{"compound": "ScZr4Te8", "space_group": "#166", "system": "(0001)-oriented surface", "method": "r2SCAN meta-GGA", "E_ads(H) from r2SCAN [eV]": -0.24, "E_ads(N) from r2SCAN [eV]": -0.28, "E_ads(H) − E_ads(N) (r2SCAN) [eV]": 0.041}
{"compound": "6H-BaRuO3", "space_group": "P63/mmc", "system": "(10-10) surface", "method": "r2SCAN meta-GGA", "E_ads(H) from r2SCAN [eV]": -1.023, "CO adsorption energy (r2SCAN) [eV]": -2.02, "r2SCAN adsorption energy of H relative to that of CO [eV]": 1.00}
{"compound": "Hf3Sn2B3", "space_group": "P-6m2", "system": "(10-10) surface, slab: large", "method": "r2SCAN meta-GGA", "E_ads(H) from r2SCAN [eV]": -0.91}